DFT results

BaO6SbTa (P-31c, trigonal)
functional: r2SCAN
square root of the per-axis mean-square displacement (MSD) of Ba at 0 K: 0.040 Å
square root of the per-axis mean-square displacement (MSD) of Ta at 0 K: 0.031 Å
square root of the per-axis mean-square displacement (MSD) of Sb at 0 K: 0.032 Å
square root of the per-axis mean-square displacement (MSD) of O at 0 K: 0.058 Å

K3Cr11S18 (C2/m)
functional: r2SCAN
square root of the per-axis mean-square displacement (MSD) of K at 0 K: 0.069 Å
square root of the per-axis mean-square displacement (MSD) of Cr at 0 K: 0.042 Å
square root of the per-axis mean-square displacement (MSD) of S at 0 K: 0.048 Å

K2O3Sn (Pnma, orthorhombic)
functional: r2SCAN
square root of the per-axis mean-square displacement (MSD) of K at 0 K: 0.061 Å
square root of the per-axis mean-square displacement (MSD) of Sn at 0 K: 0.035 Å
square root of the per-axis mean-square displacement (MSD) of O at 0 K: 0.066 Å

CaCu2O6Sr3 (Cm, monoclinic)
functional: r2SCAN
square root of the per-axis mean-square displacement (MSD) of Sr at 0 K: 0.037 Å
square root of the per-axis mean-square displacement (MSD) of Ca at 0 K: 0.048 Å
square root of the per-axis mean-square displacement (MSD) of Cu at 0 K: 0.039 Å
square root of the per-axis mean-square displacement (MSD) of O at 0 K: 0.059 Å

F6MoNaRb2 (Fm-3m, cubic)
functional: r²SCAN+U
square root of the per-axis mean-square displacement (MSD) of Rb at 0 K: 0.052 Å
square root of the per-axis mean-square displacement (MSD) of Na at 0 K: 0.059 Å
square root of the per-axis mean-square displacement (MSD) of Mo at 0 K: 0.036 Å
square root of the per-axis mean-square displacement (MSD) of F at 0 K: 0.074 Å

B19 MoIr (Pmma)
functional: r2SCAN
square root of the per-axis mean-square displacement (MSD) of Mo at 0 K: 0.031 Å
square root of the per-axis mean-square displacement (MSD) of Ir at 0 K: 0.026 Å

AlIn2O6V (R3, rhombohedral)
functional: r²SCAN+U
square root of the per-axis mean-square displacement (MSD) of In at 0 K: 0.033 Å
square root of the per-axis mean-square displacement (MSD) of Al at 0 K: 0.043 Å
square root of the per-axis mean-square displacement (MSD) of V at 0 K: 0.036 Å
square root of the per-axis mean-square displacement (MSD) of O at 0 K: 0.052 Å

PbCl2-type Cl2Sn
functional: r²SCAN+rVV10
square root of the per-axis mean-square displacement (MSD) of Sn at 0 K: 0.053 Å
square root of the per-axis mean-square displacement (MSD) of Cl at 0 K: 0.065 Å

Rb3S3Sb (P213, cubic)
functional: r²SCAN+rVV10
square root of the per-axis mean-square displacement (MSD) of Rb at 0 K: 0.057 Å
square root of the per-axis mean-square displacement (MSD) of Sb at 0 K: 0.047 Å
square root of the per-axis mean-square displacement (MSD) of S at 0 K: 0.064 Å

CuS2Sm (P21/c, monoclinic)
functional: r2SCAN
square root of the per-axis mean-square displacement (MSD) of Sm at 0 K: 0.035 Å
square root of the per-axis mean-square displacement (MSD) of Cu at 0 K: 0.053 Å
square root of the per-axis mean-square displacement (MSD) of S at 0 K: 0.049 Å

C3N6Sc2 (R-3c, rhombohedral)
functional: r2SCAN
square root of the per-axis mean-square displacement (MSD) of Sc at 0 K: 0.044 Å
square root of the per-axis mean-square displacement (MSD) of C at 0 K: 0.058 Å
square root of the per-axis mean-square displacement (MSD) of N at 0 K: 0.064 Å

Br12Ca5Ge (C2/m, monoclinic)
functional: r²SCAN+rVV10
square root of the per-axis mean-square displacement (MSD) of Ca at 0 K: 0.058 Å
square root of the per-axis mean-square displacement (MSD) of Ge at 0 K: 0.053 Å
square root of the per-axis mean-square displacement (MSD) of Br at 0 K: 0.053 Å

tetragonal BaO2
functional: r2SCAN
square root of the per-axis mean-square displacement (MSD) of Ba at 0 K: 0.037 Å
square root of the per-axis mean-square displacement (MSD) of O at 0 K: 0.069 Å

CdO3Se (Pnma, orthorhombic)
functional: r2SCAN
square root of the per-axis mean-square displacement (MSD) of Cd at 0 K: 0.040 Å
square root of the per-axis mean-square displacement (MSD) of Se at 0 K: 0.038 Å
square root of the per-axis mean-square displacement (MSD) of O at 0 K: 0.061 Å

RbNdTe2 (R-3m)
functional: r²SCAN+rVV10
square root of the per-axis mean-square displacement (MSD) of Rb at 0 K: 0.053 Å
square root of the per-axis mean-square displacement (MSD) of Nd at 0 K: 0.039 Å
square root of the per-axis mean-square displacement (MSD) of Te at 0 K: 0.041 Å

MgZn3O4 (Cm)
functional: r2SCAN
square root of the per-axis mean-square displacement (MSD) of Mg at 0 K: 0.050 Å
square root of the per-axis mean-square displacement (MSD) of Zn at 0 K: 0.043 Å
square root of the per-axis mean-square displacement (MSD) of O at 0 K: 0.054 Å